yttrium pentaphosphate (YP5O14) [No. 15] by r²SCAN -> mean force-constant self-term for Y 222 N/m, mean force-constant self-term for P 1042 N/m, mean force-constant self-term for O 409 N/m
ruthenium(VIII) oxide (RuO4) [No. 15], P = 1 GPa by rev-vdW-DF2 -> CBM effective mass 2.47 mₑ
Cu2MnTi3(PO4)6 [No. 1] by r²SCAN+U -> calculated Eg 0.0 eV
Y2Fe3Ge5 [No. 72] by r²SCAN -> Y 4d PDOS at EF (states/eV/Y atom) 0.34, Fe 3d PDOS at EF (states/eV/Fe atom) 0.76, Ge 4s PDOS at EF (states/eV/Ge atom) 0.024, Ge 4p PDOS at EF (states/eV/Ge atom) 0.14
Mg14CdZnO16 [No. 123] by r²SCAN -> elastic constant C11 294 GPa, elastic constant C12 102 GPa, elastic constant C13 102 GPa, elastic constant C33 293 GPa, elastic constant C44 138 GPa, elastic constant C66 139 GPa
(11-1)-oriented KAsOF4 surface [No. 14], outermost layer F (out of 3 F), subsurface 2 F (out of 3 F) and O, from the bulk band edges by HSE06 -> surface electron affinity χ 3.3 eV
SrV3O8 [C2/m] by spin-polarised G0W0 from HSE06 (with r²SCAN+U's spin-orbit coupling added) -> splitting between majority- and minority-spin CBMs (HSE06-based G0W0, SOC included) 0.41 eV, offset of the lowest unoccupied d level above the conduction band edge from HSE06-based G₀W₀ including spin-orbit coupling 0.00 eV
AlAg2InO4 [No. 164], lattice parameters set to ScAg2InO4 values by r²SCAN -> average distance from each atom to its closest neighbor 2.111 Å, avg. NN distance at the Al site (6 neighbors) 2.070 Å
LiCeTe2 [No. 166] by r²SCAN+rVV10 -> energy above the convex hull 15 meV/atom, atomization energy per atom 4.26 eV atom⁻¹, volumetric mass density 5.43 g cm⁻³, heat of formation with spin-orbit effects included -1.506 eV atom⁻¹
Y2Al3 [No. 63], lattice parameters set to Y2Ga3 values by HISS -> calculated Eg 0.0 eV
YMg2Rh [No. 63] by r²SCAN -> average net Bader charge per Y atom 1.46 e, average net Bader charge per Mg atom 1.09 e, average net Bader charge per Rh atom -3.65 e
MgHgCd2Se4 [No. 121], H_i defect, optimal growth conditions for forming the defect by r²SCAN+rVV10 with HSE06 band edges -> formation energy with the Fermi level at midgap 1.13 eV
Os3Ge4As3 [No. 229] by HSE06 -> calculated min. direct gap 1.48 eV
rock-salt magnesium selenide [No. 225], hole-type charge carriers by r²SCAN with spin–orbit coupling -> maximum PF/τ at 300 K with a Seebeck coefficient of at least 100 μV/K in magnitude 11 ×10¹⁰ W/(m K² s)
KNbPdTe3 [No. 11] by r²SCAN+rVV10 -> formation enthalpy -0.7 eV atom⁻¹
Cd6ZnTe7 [R3m] by Stillinger-Weber (force field) -> isotropic shear modulus μ (Hill approximation) 19.92 GPa, aggregate Young's modulus Y (VRH) 51.98 GPa, elastic constant C11 75.00 GPa, elastic constant C12 31.79 GPa, elastic constant C13 28.17 GPa, elastic constant C33 73.70 GPa